Computed values

When Zr5Ti5Sn6 (space group Amm2) is calculated with r2SCAN, the states at the Fermi level is 0.60 per eV per atom. When MgB12C2 (space group Imma, no. 74) is calculated with r2SCAN, the highest polar longitudinal frequency is 1241 cm-1. When CsY(SeO3)Cl2 (space group P21/c, no. 14) is calculated with r2SCAN + spin-orbit coupling, the valence spin splitting is 0.00 meV, the valence spin splitting coefficient α is 0.00 eV Å, the conduction spin splitting is 0.00 meV and the conduction spin splitting coefficient α is 0.00 eV Å. When LuTiNO2 (space group I212121, no. 24) is calculated with r2SCAN+D3(BJ), the electron effective mass is 0.76 electron masses. When C4H10N2O2 (space group Pnma, no. 62) (+1.6% biaxial strain in (100), no Poisson relaxation) is calculated with PBEsol+D3, the electron effective mass is 2.48 electron masses. When a silicon-for-arsenic substitution (site 2 of 3) in In5PAs3Sb (space group C2, no. 5) (1 of 9 replaced) is calculated with HSE06, the calculated widest gap near the Fermi level is 0.325 eV and the calculated gap between filled and empty levels is 0.000 eV. We ran r2SCAN+U on BaYMn2O5 (space group P4/mmm, no. 123) and found that its electrons per atom (filled shells, O 2p) is 5.1 and its band centre from the Fermi level (filled shells, O 2p) is -4.16 eV. When CuAgZn (space group Imm2, no. 44) is calculated with r2SCAN, the resistivity times mean free path along worst axis is 9.68 ×10⁻¹⁶ Ω m². We ran HSE06+BSE on GeH4 (space group I-43m, no. 217) and found that its binding energy of the lowest direct exciton is 1.546 eV, its energy of the lowest bright exciton is 6.050 eV and its refractive index at 589 nm with excitons is 1.718. We ran r2SCAN+rVV10 on Td-WTe2(001) grown on pyrite-type PtAs2(100) and found that its shortest distance across is 3.05 Å and its interface dipole is -0.433 eV. We ran r2SCAN+rVV10 on Pm-3m BaSnO3(110) on C2/m AlWO4(20-1) and found that its work of separation is 0.72 J/m², its shortest distance across is 1.84 Å and its interface dipole is -0.69 eV. We ran r2SCAN on ZrCo2Si2 (space group I4/mmm) (remark: metallic, and in good metals electrons carry most of the heat) and found that its electronic thermal conductivity by Wiedemann Franz at 300 K is 60 W/(m K), its bulk over shear modulus is 1.60, its longitudinal sound speed is 7.43 km/s, its transverse sound speed is 4.34 km/s, its mean sound speed is 4.81 km/s, its Debye temperature is 605 K and its minimum lattice thermal conductivity is 1.6 W/(m K).